- ZnAl2Se4 in I-4: r2SCAN unit cell volume (Z = 2) 338.4 Å³, volume per atom 24.17 Å³
- Ge in I4/mmm, tetragonal: GFN1-xTB (tight binding) unit cell volume (2 atoms) 36.84 Å³, volume per atom 18.42 Å³
- MgCd5Se4Te2 in P3m1, trigonal: PET-OMat-S (machine-learned potential) unit cell volume (12 atoms) 377.6 Å³
- Mg2BN2Br in C2/c, monoclinic: PBEsol unit cell volume (24 atoms) 367.5 Å³
- SnAlLiS4 in I-4, tetragonal: r2SCAN unit cell volume (Z = 2) 327.4 Å³
- B1 PbTe: LDA unit cell volume 256.5 Å³, number of atoms in the cell 8, volume per atom 32.06 Å³
- V3HfO6 in R-3, rhombohedral: PET-OMat-S (machine-learned potential) unit cell volume (hexagonal axes, Z = 6) 797.9 Å³
- Fe8Al2Ge in C2/m: r2SCAN unit cell volume (22 atoms) 270.4 Å³